DFT results

When Fe2P-type Pt₂Ge is calculated with DFT (r2SCAN), the mass density is 16.55 g/cm³, the formation energy ΔE_cp relative to the most competing phases is 69 meV atom⁻¹, the crystal binding energy relative to isolated atoms is 5.44 eV atom⁻¹ and the Fermi-level density of states is 0.19 per eV per atom.
We ran DFT (r2SCAN) on Ti₂Rh₅Ge (Pbam) and found that its real part of the relative permittivity at 633 nm is 19 and its imaginary permittivity ε″ at 633 nm is 34.
When Ba₅Al₅Pb (P6̄m2) is calculated with DFT (r2SCAN), the resistivity ρ_a at T = 300 K is 73 μΩ·cm and the c-axis resistivity at 300 K is 110 μΩ·cm.
When Sr₂Bi₂O₇ (Imma) (at 300 K) is calculated with DFT (r2SCAN), the single-grain lattice thermal conductivity κ_l (a axis, 100 nm grain) is 1.6 W/m-K, the b-axis lattice thermal conductivity of a single 100 nm grain is 1.8 W/m-K and the lattice thermal conductivity κ_L of an individual 100 nm crystallite along the c axis is 1.2 W/m-K.